crystal, space group, theory, result
trigonal ordered Hf₀.₈Zr₀.₂S₀.₂Se₁.₈, "P3m1, trigonal", r2SCAN+D3(BJ)-ATM, calculated band gap 0.73 eV
triclinic C₁₄H₁₈O₁₀S₂, "P1̄, triclinic", r2SCAN+rVV10, 3p orbital population per S atom (occupied states) 2.7; normalized first moment of the occupied S 3p projected density of states about the VBM -3.96 eV
orthorhombic CuInZrTe₂Se, "Cmcm, orthorhombic", DFT-HSE06, calculated minimum vertical gap between the valence and conduction bands 0.13 eV; calculated SOC-corrected band gap 0.07 eV; calculated spin-orbit-corrected direct band-gap energy 0.07 eV
orthorhombic dimolybdenum nitride (Mo₂N), "Pmmn, orthorhombic", DFT-r2SCAN, unscreened Drude plasma energy 4.35 eV; unscreened plasma energy (minimum over polarisation directions) 2.96 eV; position of the lowest plasmon resonance 12.27 eV; percentage of solar radiation absorbed by an opaque slab 43 %; T_vis of a 10 nm film 15 %; spectral extent of optical hyperbolicity 0.19 eV